MACE-MPA-0 (machine-learned potential) predicts that BaMgCoGa2 (space group P4/mmm, No. 123) has a formation energy from the elements of -0.26 eV/atom.
GGA-PBEsol predicts that MnCuSi2 (space group P2_1, No. 4) has a formation energy from the elements of -0.32 eV/atom.
r2SCAN+rVV10 predicts that Cs2NaZrCl6 (space group Fm-3m) has a formation energy from the elements of -2.27 eV/atom.
r2SCAN+U gives Ba2AcPuO6 (space group P2_1/c, No. 14) a formation energy from the elements of -3.30 eV/atom.
SCAN gives PtAl3 (space group P6_3/mmc, No. 194) (remark: doubtful: it includes the strain energy of another functional's geometry) a formation energy from the elements of -0.71 eV/atom.
TM gives In2AlAs3 (space group I4/mmm, No. 139) (remark: doubtful: it includes the strain energy of another functional's geometry) a formation energy from the elements of -0.09 eV/atom.
r²SCAN gives Lu5Re2O12 (space group C2/m, No. 12) a formation energy from the elements of -3.15 eV/atom.
As measured, ZnF2 (P42/mnm) has a formation enthalpy of -764.4 kJ/mol (298 K, fluorine bomb calorimetry). r²SCAN gives rutile ZnF2 a formation energy from the elements of -2.59 eV/atom.